Simulation summary

orthorhombic PtNi2Cu3 (space group Amm2, no. 38)
functional: r2SCAN meta-GGA
formation enthalpy: -0.02 eV atom⁻¹

La6Cu7ScO14 (space group R-3)
functional: r2SCAN meta-GGA
formation enthalpy: -2.49 eV atom⁻¹

hexagonal close-packed Kr
functional: r²SCAN+rVV10
formation enthalpy: -0.14 eV atom⁻¹

C10H6In2F4N4 (space group C2/m)
functional: PBEsol+D3
remark: doubtful: it includes the strain energy of another functional's geometry
formation enthalpy: -0.25 eV atom⁻¹

tetragonal HfZrSi2O8 (space group P-42m, no. 111)
functional: WC
formation enthalpy: -2.66 eV atom⁻¹

orthorhombic CaMg2WN4 (space group Pmn2_1, no. 31)
functional: r2SCAN meta-GGA
formation enthalpy: -1.14 eV atom⁻¹

monoclinic Sr7HgTi12O32 (space group Cm, no. 8)
functional: HSE06 hybrid DFT
formation enthalpy: -3.11 eV atom⁻¹

hexagonal Y3RhIn2Al3 (space group P-62m, no. 189)
functional: r2SCAN meta-GGA
formation enthalpy: -0.74 eV atom⁻¹